We ran r²SCAN+U on Cu2AsO4 (Pnma, #62) and found that its density is 5.75 g/cm³.

When Cr(SO4)F (P-1, #2) is calculated with r²SCAN+U, the elastic constant (C24) is 3.7 GPa, the elastic constant (C25) is -13.7 GPa, the elastic constant (C26) is -1.8 GPa, the elastic constant (C34) is -16.4 GPa, the elastic constant (C35) is 1.9 GPa and the elastic constant (C36) is -11.2 GPa.